Calculated properties

Crystal; Symmetry; Functional; Remark; Result
Co2NiSi6; P-3m1; DFT (LDA); -; "cell volume 111.5 Å³; number of atoms in the cell 9"
Ti4Si3Ge; Pmmm; PET-OMat-S (machine-learned potential); -; "cell volume 120.3 Å³; number of formula units Z 1"
TiP2O7; R-3; r2SCAN+rVV10; -; "cell volume (hexagonal axes) 402.9 Å³; number of formula units Z 3; volume per atom 13.43 Å³"
defect chalcopyrite HgIn2Se4; -; B3LYP; -; "cell volume 444.2 Å³; number of atoms in the cell 14"
Ta2Se5; Pmmn; DFT-PBEsol; -; cell volume (14 atoms) 434.1 Å³
Ru4CoNi5; P2/m; DFT-r2SCAN; doubtful; cell volume (Z = 1) 120.6 Å³
LaBeBO4; P6_3; DFT-r2SCAN; -; "cell volume (Z = 2) 144.6 Å³; volume per atom 10.33 Å³"
TiNb4CN4; P3m1; MACE-MPA-0 (machine-learned potential); -; "cell volume 108.6 Å³; number of formula units Z 1"
Re5Al; Cmmm; optB88-vdW; -; "cell volume 178.5 Å³; number of atoms in the cell 12"
LiSrAlF6; P312; DFT-PBE; -; cell volume (Z = 1) 119.9 Å³
SmFe2C2; I4/mmm; DFT-PBEsol; -; "cell volume 115.2 Å³; number of atoms in the cell 10; volume per atom 11.52 Å³"
SrAc2Si2O8; R-3m; r2SCAN+rVV10; -; "cell volume (hexagonal axes) 525.3 Å³; number of atoms in the cell 39; volume per atom 13.47 Å³"
Ta4PdS2; I4/mmm; r2SCAN+rVV10; -; "cell volume 228.8 Å³; number of atoms in the cell 14"
MoSeTe; C2/m; rev-vdW-DF2; -; cell volume (24 atoms) 553.0 Å³
PtSe; Fm-3m; WC; -; "cell volume 142.9 Å³; number of formula units Z 4"
ZnSbTe2Cl; C2/m; DFT-HSE06; -; "cell volume (20 atoms) 591.0 Å³; volume per atom 29.55 Å³"
zinc-blende CuCl; F-43m; DFT-HSE06; -; "cell volume (Z = 4) 161.6 Å³; volume per atom 20.20 Å³"
ZrGeO4; C2/m; DFT-PBEsol; -; cell volume (24 atoms) 311.0 Å³
Zr5Sb4; I4/m; DFT-r2SCAN; -; cell volume (Z = 2) 487.4 Å³
vacancy-ordered layered perovskite Cs3Bi2Br9; -; MS2; -; cell volume (14 atoms) 557.2 Å³
In4AlP4Sb; R3m; DFT-PBEsol; -; "cell volume (hexagonal axes) 782.5 Å³; number of formula units Z 3; volume per atom 26.08 Å³"
Ni2FeTaO6; R3; DFT-HSE06; -; cell volume (hexagonal axes, Z = 3) 314.1 Å³
SnGe4SiN8; I-4; DFT-r2SCAN; -; cell volume (28 atoms) 325.2 Å³
Pb4CdTe5; I4/m; DFT-r2SCAN; -; "cell volume 670.8 Å³; number of atoms in the cell 20; volume per atom 33.54 Å³"